DFT results

At the r²SCAN level, Ti₂ZnIn (P4/mmm) shows a ρλ figure of merit along the worst transport axis of 55.1 ×10⁻¹⁶ Ω m².
According to r²SCAN+rVV10, LaRhSb (I4₁md) has a ρλ figure of merit along the worst transport axis of 39.7 ×10⁻¹⁶ Ω m².
According to r²SCAN, CaVMnP2 (I-4m2) has a ρλ figure of merit along the worst transport axis of 41.5 ×10⁻¹⁶ Ω m² and a spin polarization P of the electric current of -88 %.
According to r²SCAN, FeAuSn₂ (P3̄m1) has a ρλ figure of merit along the worst transport axis of 21.3 ×10⁻¹⁶ Ω m².
At the r²SCAN level, Ba₄Sn₅Ge₂ (P2/m) shows a ρλ figure of merit along the worst transport axis of 36.8 ×10⁻¹⁶ Ω m².
At the r²SCAN level, NbPd₉Sb₂ (P4/mmm) shows a ρλ figure of merit along the worst transport axis of 21.9 ×10⁻¹⁶ Ω m².
At the r²SCAN level, tetragonal Mo₅Si₃ shows a ρλ figure of merit along the worst transport axis of 17.9 ×10⁻¹⁶ Ω m².
At the r²SCAN+U level, EuCrF5 (P21/c) shows a ρλ figure of merit along the worst transport axis of 250 ×10⁻¹⁶ Ω m² and a spin polarization P of the electric current of 100 %.
According to r²SCAN, La₅Zn₄Sn (P4/mmm) has a ρλ figure of merit along the worst transport axis of 33.4 ×10⁻¹⁶ Ω m² and a spin polarization P of the electric current of 1 %.
At the r²SCAN level, AgInGa₁₁ (C2/m) shows a ρλ figure of merit along the worst transport axis of 12.7 ×10⁻¹⁶ Ω m².
According to r²SCAN, NdHg₂ (P6/mmm) has a ρλ figure of merit along the worst transport axis of 17.2 ×10⁻¹⁶ Ω m².
At the r²SCAN level, RhPt₄B₃ (Cc) shows a ρλ figure of merit along the worst transport axis of 19.7 ×10⁻¹⁶ Ω m².